Computed values

At the DFT (PBEsol) level, zinc-blende AlP (space group F-43m) (-4.5% biaxial strain in the (001) plane, other dimensions held) shows a computed smallest direct gap of 3.535 eV. When unstrained AlP (zincblende, F-43m) is measured, the smallest direct gap is 3.62 eV (300 K, excitonic gap, photoluminescence). According to DFT (PBE), CoAl (space group P4/mmm) (at the lattice parameters of TiAl) has a computed band gap of 0.00 eV. When unstrained CoAl (Pm-3m) is measured, the band gap is 0 eV (metallic, no gap). According to DFT (PBEsol), the TiPdSi₂ (010) surface (space group P2₁/m) (3.5 Å thick film) has a work function of 4.61 eV. At the DFT (PBEsol) level, ZnGeN₂ (space group P-6m2) shows a density of states within about 0.2 eV of the Fermi level of 0.221 states/eV per atom and a mean Fermi velocity of 3.317 10⁵ m/s.